{"compound": "intermetallic Y3NbCo8", "space_group": "R3m", "method": "r²SCAN", "hull distance [meV atom⁻¹]": 116, "E_coh per atom [eV per atom]": 4.74, "electronic DOS g(E_F) [per eV per atom]": 0.84, "bare electronic specific heat coefficient γ [mJ/(mol K²)]": 23.9, "volumetric mass density [g/cm³]": 7.83}
{"compound": "barium arsenide (Ba4As)", "space_group": "Cm", "method": "r²SCAN+rVV10", "hull distance [meV atom⁻¹]": 50, "E_coh per atom [eV per atom]": 3.03, "electronic DOS g(E_F) [per eV per atom]": 0.41, "bare electronic specific heat coefficient γ [mJ/(mol K²)]": 4.80, "volumetric mass density [g/cm³]": 4.15}
{"compound": "SrSnSe2F", "space_group": "P4/nmm", "method": "r²SCAN", "hull distance [meV atom⁻¹]": 44, "E_coh per atom [eV per atom]": 4.13, "electronic DOS g(E_F) [per eV per atom]": 0.14, "bare electronic specific heat coefficient γ [mJ/(mol K²)]": 1.65, "volumetric mass density [g/cm³]": 5.26, "formation energy E_f calculated with spin–orbit coupling (SOC) [eV per atom]": -1.927}
{"compound": "terbium nickel silicide (Tb2Ni3Si5)", "space_group": "Ibam", "method": "r²SCAN", "hull distance [meV atom⁻¹]": 0.0, "electronic DOS g(E_F) [per eV per atom]": 0.24, "bare electronic specific heat coefficient γ [mJ/(mol K²)]": 5.6, "volumetric mass density [g/cm³]": 7.07}
{"compound": "rubidium niobium iodide (Rb6NbI12)", "space_group": "R-3", "method": "r²SCAN+rVV10", "hull distance [meV atom⁻¹]": 142, "E_coh per atom [eV per atom]": 2.65, "electronic DOS g(E_F) [per eV per atom]": 0.76, "bare electronic specific heat coefficient γ [mJ/(mol K²)]": 34.0, "volumetric mass density [g/cm³]": 3.44, "formation energy E_f calculated with spin–orbit coupling (SOC) [eV per atom]": -1.107}
{"compound": "ZrAu6Zn", "space_group": "C2/m", "method": "r²SCAN", "hull distance [meV atom⁻¹]": 45, "E_coh per atom [eV per atom]": 3.77, "electronic DOS g(E_F) [per eV per atom]": 0.33, "bare electronic specific heat coefficient γ [mJ/(mol K²)]": 6.24, "volumetric mass density [g/cm³]": 15.88, "formation energy E_f calculated with spin–orbit coupling (SOC) [eV per atom]": -0.328}
{"compound": "ScHfRhCu", "space_group": "F-43m", "method": "r²SCAN", "hull distance [meV atom⁻¹]": 50, "E_coh per atom [eV per atom]": 5.51, "electronic DOS g(E_F) [per eV per atom]": 0.64, "bare electronic specific heat coefficient γ [mJ/(mol K²)]": 6.08, "volumetric mass density [g/cm³]": 9.57, "formation energy E_f calculated with spin–orbit coupling (SOC) [eV per atom]": -0.578}
{"compound": "Ni6SiTe2", "space_group": "I4mm", "method": "r²SCAN", "hull distance [meV atom⁻¹]": 54, "E_coh per atom [eV per atom]": 4.38, "electronic DOS g(E_F) [per eV per atom]": 0.55, "bare electronic specific heat coefficient γ [mJ/(mol K²)]": 11.61, "volumetric mass density [g/cm³]": 8.31, "formation energy E_f calculated with spin–orbit coupling (SOC) [eV per atom]": -0.245}
{"compound": "intermetallic La2Rh3PtIn2", "space_group": "P3m1", "method": "r²SCAN", "hull distance [meV atom⁻¹]": 79, "E_coh per atom [eV per atom]": 5.08, "electronic DOS g(E_F) [per eV per atom]": 0.53, "bare electronic specific heat coefficient γ [mJ/(mol K²)]": 10.00, "volumetric mass density [g/cm³]": 9.90, "formation energy E_f calculated with spin–orbit coupling (SOC) [eV per atom]": -0.738}
{"compound": "intermetallic Sc2Ru2Ga", "space_group": "Immm", "method": "r²SCAN", "hull distance [meV atom⁻¹]": 86, "E_coh per atom [eV per atom]": 5.24, "electronic DOS g(E_F) [per eV per atom]": 0.56, "bare electronic specific heat coefficient γ [mJ/(mol K²)]": 6.65, "volumetric mass density [g/cm³]": 6.86}
{"compound": "intermetallic Co3Pt", "space_group": "I4/mmm", "method": "r²SCAN", "hull distance [meV atom⁻¹]": 51, "E_coh per atom [eV per atom]": 5.03, "electronic DOS g(E_F) [per eV per atom]": 0.80, "bare electronic specific heat coefficient γ [mJ/(mol K²)]": 7.48, "volumetric mass density [g/cm³]": 12.71, "formation energy E_f calculated with spin–orbit coupling (SOC) [eV per atom]": -0.061}
{"compound": "CoIr2", "space_group": "P-3m1", "method": "r²SCAN", "hull distance [meV atom⁻¹]": 38, "E_coh per atom [eV per atom]": 6.29, "electronic DOS g(E_F) [per eV per atom]": 1.07, "bare electronic specific heat coefficient γ [mJ/(mol K²)]": 7.56, "volumetric mass density [g/cm³]": 18.48, "formation energy E_f calculated with spin–orbit coupling (SOC) [eV per atom]": 0.027}
{"compound": "intermetallic Sc2Ni2Pt", "space_group": "P4/mbm", "method": "r²SCAN", "hull distance [meV atom⁻¹]": 112, "E_coh per atom [eV per atom]": 5.32, "electronic DOS g(E_F) [per eV per atom]": 0.60, "bare electronic specific heat coefficient γ [mJ/(mol K²)]": 7.15, "volumetric mass density [g/cm³]": 8.64, "formation energy E_f calculated with spin–orbit coupling (SOC) [eV per atom]": -0.700}
{"compound": "intermetallic CeMgCu2", "space_group": "P63/mmc", "method": "r²SCAN", "hull distance [meV atom⁻¹]": 19, "E_coh per atom [eV per atom]": 3.48, "electronic DOS g(E_F) [per eV per atom]": 1.03, "bare electronic specific heat coefficient γ [mJ/(mol K²)]": 9.72, "volumetric mass density [g/cm³]": 6.13}
{"compound": "intermetallic Pt5Zn", "space_group": "Cmmm", "method": "r²SCAN", "hull distance [meV atom⁻¹]": 0.0, "E_coh per atom [eV per atom]": 5.25, "electronic DOS g(E_F) [per eV per atom]": 0.78, "bare electronic specific heat coefficient γ [mJ/(mol K²)]": 11.04, "volumetric mass density [g/cm³]": 19.28, "formation energy E_f calculated with spin–orbit coupling (SOC) [eV per atom]": -0.246}
{"compound": "VCoP", "space_group": "P21/m", "method": "r²SCAN", "hull distance [meV atom⁻¹]": 18, "E_coh per atom [eV per atom]": 5.08, "electronic DOS g(E_F) [per eV per atom]": 0.12, "bare electronic specific heat coefficient γ [mJ/(mol K²)]": 0.87, "volumetric mass density [g/cm³]": 6.86}
{"compound": "intermetallic YZr2Rh", "space_group": "Immm", "method": "r²SCAN", "hull distance [meV atom⁻¹]": 106, "E_coh per atom [eV per atom]": 5.63, "electronic DOS g(E_F) [per eV per atom]": 0.72, "bare electronic specific heat coefficient γ [mJ/(mol K²)]": 6.76, "volumetric mass density [g/cm³]": 7.02}
{"compound": "NbVNi2", "space_group": "P4/mmm", "method": "r²SCAN", "hull distance [meV atom⁻¹]": 105, "E_coh per atom [eV per atom]": 5.22, "electronic DOS g(E_F) [per eV per atom]": 0.83, "bare electronic specific heat coefficient γ [mJ/(mol K²)]": 7.84, "volumetric mass density [g/cm³]": 8.40}
{"compound": "intermetallic YSc2Pt2In3", "space_group": "Amm2", "method": "r²SCAN", "hull distance [meV atom⁻¹]": 29, "E_coh per atom [eV per atom]": 4.80, "electronic DOS g(E_F) [per eV per atom]": 0.56, "bare electronic specific heat coefficient γ [mJ/(mol K²)]": 10.48, "volumetric mass density [g/cm³]": 8.91, "formation energy E_f calculated with spin–orbit coupling (SOC) [eV per atom]": -0.947}
{"compound": "La2Pd2AsP", "space_group": "P-6m2", "method": "r²SCAN", "hull distance [meV atom⁻¹]": 7, "E_coh per atom [eV per atom]": 5.13, "electronic DOS g(E_F) [per eV per atom]": 0.14, "bare electronic specific heat coefficient γ [mJ/(mol K²)]": 2.04, "volumetric mass density [g/cm³]": 7.57}
{"compound": "Sc3BBi", "space_group": "Cmmm", "method": "r²SCAN", "hull distance [meV atom⁻¹]": 78, "E_coh per atom [eV per atom]": 4.70, "electronic DOS g(E_F) [per eV per atom]": 0.47, "bare electronic specific heat coefficient γ [mJ/(mol K²)]": 5.50, "volumetric mass density [g/cm³]": 5.62, "formation energy E_f calculated with spin–orbit coupling (SOC) [eV per atom]": -0.568}
{"compound": "intermetallic Na2Tl7", "space_group": "P-31m", "method": "r²SCAN", "hull distance [meV atom⁻¹]": 22, "E_coh per atom [eV per atom]": 1.93, "electronic DOS g(E_F) [per eV per atom]": 0.37, "bare electronic specific heat coefficient γ [mJ/(mol K²)]": 7.92, "volumetric mass density [g/cm³]": 9.49, "formation energy E_f calculated with spin–orbit coupling (SOC) [eV per atom]": -0.090}
{"compound": "Mn4CuAlC2", "space_group": "P-6m2", "method": "r²SCAN", "hull distance [meV atom⁻¹]": 58, "E_coh per atom [eV per atom]": 4.54, "electronic DOS g(E_F) [per eV per atom]": 0.24, "bare electronic specific heat coefficient γ [mJ/(mol K²)]": 4.40, "volumetric mass density [g/cm³]": 6.23}
{"compound": "intermetallic Ta4Nb5Ru", "space_group": "P4/mmm", "method": "r²SCAN", "hull distance [meV atom⁻¹]": 60, "E_coh per atom [eV per atom]": 7.12, "electronic DOS g(E_F) [per eV per atom]": 1.02, "bare electronic specific heat coefficient γ [mJ/(mol K²)]": 24.0, "volumetric mass density [g/cm³]": 12.21, "formation energy E_f calculated with spin–orbit coupling (SOC) [eV per atom]": -0.090}